DFT results

ordered Ta<sub>0.25</sub>Nb<sub>0.75</sub>As<sub>0.5</sub>P<sub>0.5</sub> (Pmm2, no. 25) | PBEsol | unit-cell volume: 130.6 Å³ | number of atoms in the cell: 8
Al<sub>6</sub>N<sub>5</sub>As (P3m1, no. 156) | PBEsol | cell volume V: 147.1 Å³ | number of formula units Z: 1
LaZrNi<sub>2</sub>Ge<sub>2</sub> (P-3m1, no. 164) | HSEsol+SOC | conventional cell volume (Z = 1): 106.9 Å³ | volume per atom: 17.82 Å³
ordered Cd<sub>0.5</sub>Hg<sub>0.5</sub>S<sub>0.25</sub>Se<sub>0.75</sub> (P3m1, no. 156) | Stillinger-Weber (force field) | volume of the conventional unit cell: 217.3 Å³ | number of atoms in the cell: 8 | volume per atom: 27.17 Å³
Al<sub>3</sub>PAs<sub>2</sub> (P3m1, no. 156) | MACE-MPA-0 (machine-learned potential) | cell volume (6 atoms): 134.5 Å³
TiMo2Al2 (P4/mbm) | SevenNet-l3i5 (machine-learned potential) (remark: doubtful: it relaxed to a cell whose proportions differ from the given one's by over 8%) | unit cell volume (Z = 2): 154.2 Å³
Mn4TiO8 (C2/m) | r2SCAN+U | unit-cell volume: 281.1 Å³ | number of formula units Z: 2 | volume per atom: 10.81 Å³
HfZr6N7 (R-3m) | r2SCAN | unit-cell volume (hexagonal axes): 503.5 Å³ | number of atoms in the cell: 42
BaBiO<sub>3</sub> (R3, no. 146) | HSE06 | cell volume (hexagonal axes): 541.7 Å³ | number of atoms in the cell: 30 | volume per atom: 18.06 Å³
BiBrF<sub>2</sub> (P2<sub>1</sub>/m, no. 11) | r2SCAN+rVV10 | unit cell volume: 145.3 Å³ | number of atoms in the cell: 8
HfGeSiO<sub>6</sub> (P2, no. 3) | PBE | unit cell volume: 165.2 Å³ | number of formula units Z: 1 | volume per atom: 18.36 Å³
ordered Hf<sub>0.5</sub>Zr<sub>0.5</sub>CoAs (P-4m2, no. 115) | r2SCAN+rVV10 | volume of the conventional unit cell: 96.04 Å³ | number of atoms in the cell: 6